{"compound": "Ba3SrZn2", "space_group": "P4/mmm", "method": "r2SCAN", "minimum Ba–Zn interatomic distance [Å]": 3.48, "minimum Sr–Sr interatomic distance [Å]": 4.14}
{"compound": "KSb(CO3)2", "space_group": "C2/c", "method": "r2SCAN", "minimum C–O interatomic distance [Å]": 1.23, "minimum Sb–O interatomic distance [Å]": 2.13, "minimum K–O interatomic distance [Å]": 2.76}